Simulation summary

Crystal & Symmetry & Functional & Remark & Result \\
\hline
Zr50Nb29Ta21 amorphous alloy & - & r²SCAN & a learned potential made the glass; some cells are partly ordered & DOS at the Fermi level 1.1 per eV per atom; bare Sommerfeld coefficient 3.0 ×10⁻⁴ k_B/K per atom \\
trigonal CdNa2STe & P3m1, No. 156 & r²SCAN+rVV10 & - & 50 K vibrational entropy 28.5 J/(mol K); 100 K vibrational entropy 76.5 J/(mol K); 200 K vibrational entropy 147.5 J/(mol K); 298 K vibrational entropy 194.0 J/(mol K); 600 K vibrational entropy 279.0 J/(mol K); 1000 K vibrational entropy 342.5 J/(mol K) \\
SrCaAgBi & F-43m & GGA-PBEsol & - & minimum optical phonon frequency ω_min at the Γ point (imaginary modes negative) 56.64 cm-1; mean linear expansion coefficient α at 300 K 19.41 ×10⁻⁶ K⁻¹; macroscopic Grüneisen parameter at 300 K 1.581; isobaric heat capacity at 300 K 100.60 J/(mol K); S at 298.15 K 195.00 J/(mol K) \\
monoclinic BNaO8S2 & P2/c, No. 13 & r²SCAN & - & 50 K vibrational entropy 19 J/(mol K); 100 K vibrational entropy 56 J/(mol K); 200 K vibrational entropy 130 J/(mol K); 298 K vibrational entropy 192 J/(mol K); 600 K vibrational entropy 342 J/(mol K); 1000 K vibrational entropy 478 J/(mol K) \\
rock-salt SY & - & PET-OMAD-S (machine-learned potential) & - & mean linear expansion coefficient α at 300 K 11.74 ×10⁻⁶ K⁻¹; macroscopic Grüneisen parameter at 300 K 1.820; isobaric heat capacity at 300 K 46.44 J/(mol K); S at 298.15 K 58.64 J/(mol K) \\
monoclinic Sc-Zr-Sn compound Sc3ZrSn & P2_1/m, No. 11 & r²SCAN & - & hull distance 55 meV/atom; atomisation energy per atom 4.56 eV atom⁻¹; DOS at the Fermi level 0.68 per eV per atom; Sommerfeld parameter γ from the bare DOS at EF 7.95 mJ/(mol K²); density 5.00 g/cm3; formation energy with SOC -0.357 eV atom⁻¹ \\
hexagonal C2GaSiTa4 & P-6m2, No. 187 & r²SCAN & - & hull distance 57 meV/atom; atomisation energy per atom 7.39 eV atom⁻¹; DOS at the Fermi level 0.32 per eV per atom; Sommerfeld parameter γ from the bare DOS at EF 6.08 mJ/(mol K²); density 12.59 g/cm3; formation energy with SOC -0.569 eV atom⁻¹ \\
SrCo2In2 & I4/mmm & PBEsol+DMFT & - & coefficient of the T-linear term in the electronic heat capacity 12.655 mJ/(mol K²) \\
cubic zinc nickel oxide (ZnNi3O4) & Pm-3n, No. 223 & PBEsol+DMFT & - & coefficient of the T-linear term in the electronic heat capacity 113.60 mJ/(mol K²) \\
cubic copper nickel selenide (CuNi4Se8) & F-43m, No. 216 & r²SCAN, harmonic, at constant volume & - & lattice specific heat at 298 K in the harmonic approximation (r2SCAN) 303 J/(mol K) \\
tetragonal Sc-Ir-Sn compound Sc3Ir2Sn & P4/mmm, No. 123 & r²SCAN & - & hull distance 32 meV/atom; atomisation energy per atom 5.88 eV atom⁻¹; DOS at the Fermi level 0.32 per eV per atom; Sommerfeld parameter γ from the bare DOS at EF 4.56 mJ/(mol K²); density 9.41 g/cm3; formation energy with SOC -0.935 eV atom⁻¹ \\
monoclinic iron titanium sulfide (FeTi6S12) & C2/m, No. 12 & r²SCAN & - & hull distance 0.0 meV/atom; atomisation energy per atom 5.04 eV atom⁻¹; DOS at the Fermi level 0.27 per eV per atom; Sommerfeld parameter γ from the bare DOS at EF 12.0 mJ/(mol K²); density 3.43 g/cm3 \\